[r2SCAN+rVV10] orthorhombic KNbO3, (031)-oriented surface: surface energy = 1.18 J/m²
[r2SCAN] Cu7Sb (space group P21/m), (100) surface: surface energy = 0.40 J/m²
[HSE06] orthorhombic intermetallic Zr2Co2Sn (space group Cmmm), (100)-oriented surface, 5.8 Å slab (remark: doubtful: it includes the strain energy of another functional's geometry): surface energy = 1.95 J/m²
[r2SCAN] hexagonal La5Si3O13 (space group P63/m), (10-10)-oriented surface, top layer a half-occupied layer of O, then La: surface energy = 0.57 J/m²
[PBEsol] monoclinic intermetallic EuIn4 (space group C2/m), (110)-oriented surface, 8.8 Å slab: surface energy = 0.68 J/m²
[HSEsol] orthorhombic intermetallic Mg2Ag3In (space group Cmmm), (010)-oriented surface, 20.8 Å slab (remark: doubtful: it includes the strain energy of another functional's geometry): surface energy = 0.85 J/m²
[r2SCAN] BiScTeO6 (space group P-31c), (10-10) surface, ending in Sc (out of ScTe) over 2 O, 2 O, Te (out of ScTe) and 2 O: surface energy = 1.08 J/m²
[PET-OMat-S (machine-learned potential)] tetragonal intermetallic CaY2Au3 (space group P4/mmm), (101)-oriented surface, 10.1 Å slab: surface energy = 0.95 J/m²